Simulation summary

According to r2SCAN, Na₂Er₂HfS₆ (C2/m) has an energy spacing of the two uppermost valence bands of 0.00 eV.
At the r²SCAN+rVV10 level, MgGaAlTe₂Se₂ (P1) shows an energy spacing of the two uppermost valence bands of 0.13 eV.
At the r2SCAN level, Li5NIBr (Imm2) shows an energy spacing of the two uppermost valence bands of 0.05 eV.
According to r2SCAN, Li₃CuTe₂ (Ibam) has an energy spacing of the two uppermost valence bands of 0.04 eV.
According to r2SCAN, NaLa(CO3)2 (Pmc21) has an energy spacing of the two uppermost valence bands of 0.00 eV.
According to r2SCAN, Na₂MgSi (P6₃/mmc) has an energy spacing of the two uppermost valence bands of 0.00 eV.
At the r2SCAN level, RbHg₂O₂ (P1̄) shows an energy spacing of the two uppermost valence bands of 0.12 eV.
According to r2SCAN, Fr₄KLiGa₂F₁₂ (R3̄m) has an energy spacing of the two uppermost valence bands of 0.00 eV.
At the r2SCAN level, CaZn₂Ti₈O₁₉ (P1) shows an energy spacing of the two uppermost valence bands of 0.04 eV.
At the r2SCAN level, K₃AsF₆ (P2₁/c) shows an energy spacing of the two uppermost valence bands of 0.00 eV.